First-principles data

formula  symmetry  method  remark  result
La2CH2  I-4m2  PET-OMat-S (machine-learned potential)  -  unit cell volume 262.3 Å³; number of atoms in the cell 10
Ta2HfC3  P-3m1  DFT-PBEsol  -  unit cell volume 67.99 Å³; number of atoms in the cell 6
LiFePuO6  P42nm  DFT-r2SCAN  -  unit cell volume 206.1 Å³; number of atoms in the cell 18
AuNa2KO2  C2/c  DFT-r2SCAN  -  unit cell volume 452.4 Å³; number of formula units Z 4
Pd3Pt2  C2/m  DFT-PBEsol  -  unit cell volume (10 atoms) 146.8 Å³
Bi2ZnSc6  P-62m  SevenNet-l3i5 (machine-learned potential)  -  unit cell volume (9 atoms) 215.2 Å³
Ca2ZrTiO6  P4/mmm  DFT-PBEsol  -  unit cell volume 126.1 Å³; number of formula units Z 1
K3Mo6O16  Pmma  DFT-r2SCAN  -  unit cell volume (Z = 2) 597.0 Å³
Be2HfN2  P63/mmc  DFT-r2SCAN  -  unit cell volume (10 atoms) 84.40 Å³
Nb5C4N  I4/m  DFT-r2SCAN  -  unit cell volume (20 atoms) 223.4 Å³
ScAg2BO4  I-4  optPBE-vdW  -  unit cell volume 200.5 Å³; number of atoms in the cell 16; volume per atom 12.53 Å³
NaH  Fm-3m  r2SCAN+D4  -  unit cell volume 109.3 Å³; number of atoms in the cell 8
ordered BeSe0.25S0.75  P-43m  DFT (LDA)  -  unit cell volume (8 atoms) 115.9 Å³
AlSe2H  Pm  DFT-r2SCAN  -  unit cell volume (8 atoms) 186.2 Å³
C10H12N8S2Zn  C2/c  r2SCAN+rVV10  -  unit cell volume (132 atoms) 1531 Å³; volume per atom 11.60 Å³
Ca3La2N4  Pnnm  DFT-r2SCAN  -  unit cell volume 318.4 Å³; number of atoms in the cell 18
SnHfSe4  P2/c  r2SCAN+rVV10  -  unit cell volume (Z = 2) 314.5 Å³
SnGa2MgN4  I-42m  DFT-PBEsol  -  unit cell volume (Z = 2) 201.7 Å³
Al3PAs2  P3m1  DFT-PBE  -  unit cell volume (Z = 1) 135.5 Å³; volume per atom 22.59 Å³
PbCoTm2Ge  C2/m  DFT-PBE  -  unit cell volume (Z = 4) 428.2 Å³
CdHfO3  Pnma  PET-OMat-S (machine-learned potential)  -  unit cell volume 254.9 Å³; number of atoms in the cell 20
BaAgRu2O8  C2/m  DFT-r2SCAN  -  unit cell volume (24 atoms) 404.2 Å³; volume per atom 16.84 Å³
InGaSe2  P3m1  r2SCAN+rVV10  -  unit cell volume (8 atoms) 215.0 Å³
Cs2PbSnBr6  Fm-3m  DFT-PBEsol  -  unit cell volume 1573 Å³; number of atoms in the cell 40
AlReGe  P4/nmm  PET-OMAD-S (machine-learned potential)  -  unit cell volume (6 atoms) 85.54 Å³; volume per atom 14.26 Å³
InAuSc2  P4/mmm  SG4  -  unit cell volume (Z = 1) 81.53 Å³
Cs2SiF2Br2Cl2  Fmmm  DFT-HSE06  -  unit cell volume (Z = 4) 1134 Å³; volume per atom 31.50 Å³
AlSc2N3  I4/mmm  DFT-PBE  -  unit cell volume (12 atoms) 127.6 Å³
antiperovskite Na3OI  -  DFT-r2SCAN  -  unit cell volume (Z = 1) 101.3 Å³
Ga3NSb2  I-4m2  DFT-r2SCAN  -  unit cell volume 263.3 Å³; number of atoms in the cell 12
Mn2Pd  P-3m1  DFT-PBE  not the ground state  unit cell volume (3 atoms) 44.25 Å³
CdSe  Fm-3m  RPBE  -  unit cell volume 196.4 Å³; number of formula units Z 4; volume per atom 24.55 Å³